DFT results

Crystal, Symmetry, System, Method, Seebeck coefficient at 300 K and a hole concentration of 10²⁰ cm⁻³ in the constant relaxation time approximation [uV/K], Conductivity effective mass at a hole concentration of 10²⁰ cm⁻³ and 300 K [m0], p-type N_v*K* at 300 K and a carrier density of 10²⁰ cm⁻³, Peak thermoelectric power factor (PF) for holes at 300 K with a constant relaxation time of 10 fs [μW/(cm K²)], Best-axis power factor S²σ at optimal hole doping at 300 K for a relaxation time of 10 fs [μW/(cm K²)], Ratio of the maximum p-type power factor along the best axis to the worst-axis power factor at the same carrier concentration and 300 K
Hf4Te3Se5, P3m1, "temperature: 300, bands: hse06, doping: 20", "Boltzmann transport at a constant relaxation time (r2SCAN's bands fitted to HSE06's, with spin-orbit coupling)", 59, 0.26, 2.2, 6.1, 9.1, 138.8